Simulation summary

1. SrCuMnTe3 (Cmcm): r2SCAN+rVV10 ⟨q_Bader⟩(Sr) 1.47 e, ⟨q_Bader⟩(Cu) 0.17 e, ⟨q_Bader⟩(Mn) 1.00 e, ⟨q_Bader⟩(Te) -0.88 e
2. MgCuGa (Pnma): r2SCAN meta-GGA Im ε_inter at ħω = 3 eV 15, Im ε_inter at ħω = 5 eV 3.7
3. LiAgNiF4 (Imma): r2SCAN+U EFG tensor eigenvalue Vzz for Ni -1.93 ×10²¹ V/m², asymmetry parameter of the electric field gradient at Ni 0.25, size of the Ni NMR quadrupolar coupling CQ 7.54 MHz, highest nuclear quadrupole resonance frequency of nickel 3.81 MHz
4. MgZr2Cu (P4mm): r2SCAN meta-GGA bulk modulus 77 GPa
5. InAgZn (P-6m2): LAK V/N 21 A^3/atom
6. Na2CdZrS4 (P2/m): r2SCAN meta-GGA V/N 21 A^3/atom
7. C22H13F (P2_1): HSE06 hybrid DFT computed band-gap energy 3.1 eV
8. Pt5Rh (P-62m): DFT (PBEsol) formation energy from the elements 0.1 eV/atom
9. RuAs3 (P-1): r2SCAN+SOC SOC-induced valence-band spin splitting 0.00 meV, valence-band spin-splitting constant 0.00 eV Å, SOC-induced conduction-band spin splitting 0.00 meV, conduction-band spin-splitting coefficient α 0.00 eV Å
10. BaMg2Ga2N4 (Cm): r2SCAN meta-GGA electron–LO-phonon coupling constant αe 0.901, electron polaron binding energy Ep 52 meV, polaron effective mass m*p (electron) 0.29 m0, Fröhlich α (holes) 2.28, Eb (hole polaron) 133 meV, m_pol (holes) 3.4 m0
11. KNiAsCl6 (P312): r2SCAN+U+rVV10 formation energy from the elements -1.2 eV/atom
12. FePd2Pt8 (C2/m): r2SCAN meta-GGA ρλ product along the least favorable axis 11.4 ×10⁻¹⁶ Ω m², spin polarization P of the electric current 17 %